DFT results

Li2ZnAl2C5N10 (C222) was studied in DD-RSH-CAM with spin-orbit coupling, where its calculated energy by which the lowest direct gap exceeds the band gap with the DD-RSH-CAM functional equals 0.00 eV. Within DD-RSH-CAM with spin-orbit coupling, PtSrH4 (Immm) is found to have a calculated energy by which the lowest direct gap exceeds the band gap with the DD-RSH-CAM functional of 0.78 eV. Within DD-RSH-CAM with spin-orbit coupling, Sc2RbF7 (Cmmm) is found to have a calculated energy by which the lowest direct gap exceeds the band gap with the DD-RSH-CAM functional of 0.04 eV. Within DD-RSH-CAM with spin-orbit coupling, ScBi3O6 (Ia-3) is found to have a calculated energy by which the lowest direct gap exceeds the band gap with the DD-RSH-CAM functional of 0.11 eV. Within DD-RSH-CAM with spin-orbit coupling, ordered CdGe0.5Si0.5P2 (I-4) is found to have a calculated energy by which the lowest direct gap exceeds the band gap with the DD-RSH-CAM functional of 0.00 eV.